First-principles data

Task: estimate the r2SCAN+D3(BJ) result for Zr5Sn3S (P63/mcm).
Answer: density of states within about 0.4 eV of the Fermi level 0.465 states/eV per atom

Q: What does r2SCAN+rVV10 give for a cubic CsPbBr3 (100)/tetragonal AlGaAs2 (100) [zincblende (110)] stack?
A: The work of separation is 0.79 J/m², the shortest distance across is 2.40 Å and the interface dipole is -0.94 eV.